{"formula": "IrPd7", "sg": "Fm-3m", "xc": "HSE06", "unit-cell volume [Å³]": 470.9, "number of atoms in the cell": 32, "volume per atom [Å³]": 14.72}
{"formula": "mercury indium sulfide thiospinel", "xc": "MS2", "unit-cell volume [Å³]": 1305, "number of formula units Z": 8}
{"formula": "technetium trioxide (TcO3)", "sg": "Pm-3m", "xc": "r2SCAN", "unit-cell volume (Z = 1) [Å³]": 51.96}
{"formula": "Li2Rh4ZnGa", "sg": "P4/mmm", "xc": "r2SCAN", "unit-cell volume [Å³]": 102.5, "number of formula units Z": 1}
{"formula": "NaSrSn2", "sg": "Cmcm", "xc": "r2SCAN", "unit-cell volume [Å³]": 504.5, "number of formula units Z": 4}
{"formula": "Pt12CuNi2", "sg": "I4/m", "xc": "SevenNet-0 (machine-learned potential)", "unit-cell volume (30 atoms) [Å³]": 447.3}
{"formula": "C16H19OP", "sg": "P21", "xc": "r2SCAN+rVV10", "unit-cell volume (Z = 2) [Å³]": 671.9}
{"formula": "scheelite-type lanthanum arsenate", "xc": "r2SCAN+rVV10", "unit-cell volume (Z = 4) [Å³]": 316.8}
{"formula": "PuCl6", "sg": "R-3", "xc": "r2SCAN+rVV10", "unit-cell volume (hexagonal axes) [Å³]": 586.1, "number of formula units Z": 3}
{"formula": "Li2MgPd2", "sg": "I4/mmm", "xc": "r2SCAN", "unit-cell volume (Z = 2) [Å³]": 147.4}
{"formula": "Nb4SiTe4", "sg": "Pbam", "xc": "r2SCAN", "unit-cell volume [Å³]": 1009, "number of atoms in the cell": 36}
{"formula": "CsPo2O6", "sg": "Fd-3m", "xc": "r2SCAN", "unit-cell volume (Z = 8) [Å³]": 1305}
{"formula": "MnRh2Al3", "sg": "P4/mmm", "xc": "r2SCAN", "unit-cell volume [Å³]": 80.13, "number of atoms in the cell": 6, "volume per atom [Å³]": 13.36}
{"formula": "HfSe2I2", "sg": "C2/m", "xc": "HSE06", "unit-cell volume [Å³]": 750.4, "number of atoms in the cell": 20}
{"formula": "Ca3LaV4O12", "sg": "Im-3", "xc": "r2SCAN", "unit-cell volume (40 atoms) [Å³]": 439.2}
{"formula": "Cs2AgAsBr6", "sg": "Fm-3m", "xc": "r2SCAN+rVV10", "unit-cell volume (40 atoms) [Å³]": 1282, "volume per atom [Å³]": 32.04}
{"formula": "Ca2CuAl2", "sg": "Immm", "xc": "r2SCAN", "unit-cell volume [Å³]": 229.9, "number of atoms in the cell": 10}
{"formula": "Ti3GaB", "sg": "Pm-3m", "xc": "HSE06", "unit-cell volume (Z = 1) [Å³]": 75.02}
{"formula": "LaPdP", "sg": "F-43m", "xc": "SCAN+rVV10", "unit-cell volume [Å³]": 271.4, "number of formula units Z": 4}
{"formula": "iron digermanide (FeGe2)", "sg": "I4/mcm", "xc": "HSEsol", "unit-cell volume [Å³]": 172.6, "number of atoms in the cell": 12, "volume per atom [Å³]": 14.38}
{"formula": "Pd3Zn5", "sg": "P4/mmm", "xc": "r2SCAN", "unit-cell volume [Å³]": 111.6, "number of formula units Z": 1}
{"formula": "Pt3SiGe", "sg": "Cmcm", "xc": "MACE-MPA-0 (machine-learned potential)", "unit-cell volume (Z = 4) [Å³]": 318.2}
{"formula": "rock-salt calcium sulphide", "xc": "PW91", "unit-cell volume [Å³]": 186.1, "number of atoms in the cell": 8}
{"formula": "Ti2AuGa", "sg": "P4_2/mmc", "xc": "r2SCAN", "unit-cell volume (8 atoms) [Å³]": 128.8}
{"formula": "Hf3SnSe8", "sg": "P-3m1", "xc": "PBE+D3(BJ)", "unit-cell volume (Z = 1) [Å³]": 297.6, "volume per atom [Å³]": 24.80}
{"formula": "Tl2ZrSe3", "sg": "P2_1/m", "xc": "HSEsol", "unit-cell volume (Z = 2) [Å³]": 331.2, "volume per atom [Å³]": 27.60}
{"formula": "BaAlGaO3Cl2", "sg": "P-62c", "xc": "PBEsol", "unit-cell volume (Z = 2) [Å³]": 263.1}
{"formula": "SrCaScVO6", "sg": "I-4", "xc": "PBE", "unit-cell volume [Å³]": 241.4, "number of formula units Z": 2}
{"formula": "Nb5VW4", "sg": "P4/mmm", "xc": "MACE-MPA-0 (machine-learned potential)", "unit-cell volume [Å³]": 168.5, "number of formula units Z": 1}
{"formula": "SrLa2Nb2WO12", "sg": "C2/c", "xc": "r2SCAN", "unit-cell volume [Å³]": 1030, "number of formula units Z": 4}
{"formula": "Ba2MnNiO6", "sg": "P4/mmm", "xc": "PBE", "unit-cell volume [Å³]": 124.5, "number of atoms in the cell": 10}
{"formula": "Pd8Ga2Te", "sg": "P4/mmm", "xc": "r2SCAN", "unit-cell volume (11 atoms) [Å³]": 175.2}